Computed values

hexagonal Sc₂Co₃Si [P6₃/mmc], (10-10) facet, 4.3 Å thick by DFT-PBEsol (remark: doubtful) => spin polarization around the Fermi energy -34.28 %
trigonal VPt₃Se₆Te₂ [P3m1] by rev-vdW-DF2 => spin polarization around the Fermi energy 45.56 %, largest atomic spin magnetic moment 1.675 μ_B
tetragonal MgPt₂Ni [I4/mmm], (100) facet, 7.8 Å thick by r2SCAN+rVV10 (remark: doubtful) => spin polarization around the Fermi energy -42.95 %
cubic HfMn [Fd-3m], Y on the Hf site, site fraction 1/12 by DFT-r2SCAN (remark: doubtful) => spin polarization around the Fermi energy -0.66 %
L12 PdCu₃, Cr on the Cu site, site fraction 1/24 by DFT-r2SCAN (remark: doubtful) => spin polarization around the Fermi energy 15.17 %, cell spin magnetic moment 3.792 μ_B, largest atomic spin magnetic moment 3.487 μ_B
tetragonal TiMnTe₈ [P422] by DFT (LDA) (remark: doubtful) => spin polarization around the Fermi energy 31.54 %
tetragonal Rb₂VBr₅ [I4mm], -2.4% strain along the [001] axis, no transverse cell relaxation by mBEEF => spin polarization around the Fermi energy 100 %, largest atomic spin magnetic moment 2.064 μ_B